Q: What does r2SCAN and HSE06 give for Mn2InCr3Se8 (R-3m)?
A: The static dielectric constant is 12.

Task: estimate the PBEsol result for Zn3MgCl8 (C2).
Answer: static dielectric constant 5

Task: estimate the r2SCAN result for AlMgLa3S7 (P63).
Answer: static dielectric constant 17

Task: estimate the r2SCAN and r2SCAN+rVV10 result for AlSbO3 (R-3).
Answer: static dielectric constant 7